Simulation summary

AgC4N3 (Ima2)
functional: r2SCAN
remark: signs depend on the cell's orientation
SHG coefficient d31: -1.27 pm/V
SHG coefficient d32: 1.22 pm/V
SHG coefficient d33: 0.42 pm/V